1. hexagonal AuEuSb (P6₃/mmc): r2SCAN+rVV10 vL 3.21 km s⁻¹, shear wave velocity 1.78 km s⁻¹, TD 196 K
2. monoclinic CoPS₃ (C2/m): r2SCAN meta-GGA vL 4.09 km s⁻¹, shear wave velocity 2.39 km s⁻¹, TD 223 K
3. cyclohexasulfur (S): vdW-DF-cx vL 3.36 km s⁻¹, shear wave velocity 2.09 km s⁻¹, TD 236 K; vs lab value: S (Fddd): Debye temperature = 174 K (calorimetric, from T-cubed law below 20 K)
4. zinc-blende HgSe: r2SCAN+D3 vL 2.96 km s⁻¹, shear wave velocity 1.28 km s⁻¹, TD 138 K; vs lab value: Debye temperature = 151 K
5. tetragonal Ni₂TmB₂C (I4/mmm): r2SCAN+D4 vL 6.13 km s⁻¹, shear wave velocity 3.16 km s⁻¹, TD 477 K; vs lab value: Ni2TmB2C (phase not stated): Debye temperature = 320 K (1.5 to 400 K, calorimetric, specific heat)
6. amorphous Si60B32Al8 oxynitride with 50% N: r2SCAN+rVV10 (remark: a learned potential made the glass) vL 8.03 km s⁻¹, shear wave velocity 4.60 km s⁻¹
7. amorphous Si₀.₄₅Y₀.₃₅B₀.₂O₀.₆₉N₀.₆₉: r2SCAN+rVV10 (remark: a learned potential made the glass) vL 6.72 km s⁻¹, shear wave velocity 3.61 km s⁻¹